Computed values

CuSbTe2 in Pnma | r²SCAN+rVV10 | electron mass (along a) 0.24 m_e | electron mass (along b) 0.46 m_e | electron mass (along c) 0.53 m_e
barium europium aluminum oxide Ba2EuAlO5 in P2_1 | r²SCAN | electron mass (along b) 2.9 m_e
Nd3UO6Cl3 in P63/m | r²SCAN | electron mass (in the ab plane) 5.6 m_e | electron mass (along c) 6.2 m_e
cerium aluminum plutonium oxide CeAl2PuO6 in C2 | r²SCAN+U | electron mass (along b) 5.3 m_e | electron mass (at 4° from c) 6.0 m_e | electron mass (at 4° from the normal to the bc plane) 8.2 m_e
manganese technetium bromide MnTcBr6 in P-31m | r²SCAN+U+rVV10 | electron mass (in the ab plane) 30 m_e | electron mass (along c) 2.2 m_e
actinium iron nitride Ac2FeN3 in Immm | r²SCAN | electron mass (along a) 0.28 m_e | electron mass (along c) 0.52 m_e | electron mass (along b) 2.1 m_e
C6H8N2O2S in P-1 | r²SCAN+rVV10 | electron mass (at 22° from [1−11]) 2.1 m_e | electron mass (at 18° from [011]) 3.3 m_e | electron mass (at 15° from the normal to the bc plane) 7.4 m_e
C9H7ClN2S2 in P2_1 | r²SCAN+rVV10 | electron mass (at 22° from [101]) 1.8 m_e | electron mass (at 3° from [10−1]) 4.3 m_e | electron mass (along b) 12 m_e
Na5AgBr6 in C2/m | r²SCAN+rVV10 | electron mass (at 3° from [101]) 0.33 m_e | electron mass (across that direction) 0.35 m_e
C12H14Br2N2PdS in P-1 | r²SCAN+rVV10 | electron mass (at 16° from b) 1.2 m_e | electron mass (at 21° from [011]) 2.2 m_e | electron mass (at 4° from the normal to the bc plane) 13 m_e
Bi2S2ICl in Pmm2 | r²SCAN+rVV10 | electron mass (along b) 0.097 m_e | electron mass (along a) 0.96 m_e | electron mass (along c) 1.8 m_e
sodium lithium lead chloride NaLiPbCl4 in Imma | r²SCAN+rVV10 | electron mass (along a) 0.48 m_e | electron mass (along b) 1.3 m_e | electron mass (along c) 2.3 m_e